Computed values

Crystal & Space group & Method & Bulk modulus [GPa] \\
\hline
KFeTeO6 & P312 & r²SCAN+U & 57 \\
FeAuO3 & C2/m & r²SCAN+U & 130 \\
HgMgS$_3$Zn & Cm, #8 & MACE-MPA-0 (machine-learned potential) & 57 \\
CaCo$_2$Zr$_2$ & I4/mmm, #139 & DFT-HSE06 & 98 \\
LaRu2SiAs & I4mm & DFT-r2SCAN & 129 \\
NbRu$_3$Si$_2$ & P4/mmm, #123 & PET-OMat-S (machine-learned potential) & 235 \\
FeLu$_4$Zn$_3$ & P4/mmm, #123 & DFT-r2SCAN & 81 \\
Mg$_2$PdSi$_2$ & P4/mbm, #127 & DFT-r2SCAN & 98 \\
Cr$_2$O$_7$Tm$_2$ & P2$_1$, #4 & r²SCAN+U & 155 \\
PbLa4Ti4O15 & P-3c1 & DFT-r2SCAN & 169 \\
Cd$_7$S$_5$SeTe & R3m, #160 & MACE-MPA-0 (machine-learned potential) & 62 \\
Zr10BSb6 & P-31m & DFT-r2SCAN & 122 \\